Computed values

Compound, Symmetry, Theory, E_hull [meV atom⁻¹], E_coh [eV/atom], Volumetric mass density [g/cc], M_tot [μB per formula unit], Formation energy per atom including spin-orbit coupling [eV/atom]
Eu4CmO(BO3)3, Cm, r2SCAN meta-GGA, 22, 6.39, 6.84, 21, -3.075